Simulation summary

[r2SCAN + spin-orbit coupling] Hf2Ni2AlSb (hafnium nickel aluminum antimonide) (space group I-42d), holes (remark: The undoped crystal's own electrons and holes change the coefficient by 10 μV/K or more up to 10¹⁹ per cm³ at 600 K and up to 10²⁰ at 900 K, and the second set's often at heavier doping and lower temperature too. Those values, of which some even have their sign reversed, hang on the gap, and on giving electrons and holes the same relaxation time. HSE06 gives these bands a gap of 0.59 eV): (S²σ/τ)_max at T = 300 K = 21 ×10¹⁰ W/(m K² s), (S²σ/τ)_max at T = 600 K = 39 ×10¹⁰ W/(m K² s), (S²σ/τ)_max at T = 900 K = 43 ×10¹⁰ W/(m K² s)
[PBEsol with the coupling to phonons] Sc8C2N3 (space group C2/m): Sommerfeld coefficient = 47.13 mJ/(mol K²)